At the DFT-r2SCAN level, Zr₂CuLaN₄ in No. 63 shows an electron effective mass of 0.90 m_e. According to DFT-r2SCAN, Zn₃GeF₈ in No. 8 has an electron effective mass of 1.10 m_e. According to r2SCAN+U, ScNiF₆ in No. 148 has an electron effective mass of 22.00 m_e. According to r2SCAN+rVV10, PaAgTl₂Te₄ in No. 10 has an electron effective mass of 5.30 m_e. According to r2SCAN+rVV10, FeSb₂Se₄ in No. 12 has an electron effective mass of 1.80 m_e. According to LAK, NaSbO3 in Cmcm (-1% uniaxial strain along [010]) has an electron effective mass of 0.42 m_e. According to DFT-r2SCAN, NdAlO3 in R-3c has an electron effective mass of 0.87 m_e. According to r2SCAN+rVV10, C₅H₉NO₅Rh in No. 2 has an electron effective mass of 19.00 m_e.